Crystal; Space group; Theory; Density [g/cm^3]; Energy above the convex hull of competing phases [meV atom⁻¹]
zinc iron chromium oxide Zn2Fe3CrO8; R-3m, rhombohedral; r²SCAN+U; 5.33; 0